EAM (force field) predicts that the Fe-Co-Pd compound FeCo5Pd2 (space group P3m1) has a compression modulus of 172 GPa.
DFT (r2SCAN) predicts that the titanium gallium sulfide Ti5Ga3S (space group P63/mcm) has a compression modulus of 129 GPa.
r²SCAN+U gives the calcium nickel oxide CaNi2O4 (space group P2/c) a compression modulus of 139 GPa.
DFT (r2SCAN) gives cadmium disulfate (space group P21/c) a compression modulus of 20 GPa.
r²SCAN+U gives CrLa2O7Sb (space group Imma) a compression modulus of 175 GPa.
DFT (r2SCAN) predicts that the Rh-Pd-In compound RhPdIn2 (space group P4/mmm) has a compression modulus of 152 GPa.
DFT (r2SCAN) gives the Zr-Cu-Cd compound ZrCu4Cd (space group F-43m) a compression modulus of 142 GPa.
SevenNet-0 (machine-learned potential) predicts that Al2Ga4PSb5 (space group P3m1) has a compression modulus of 45 GPa.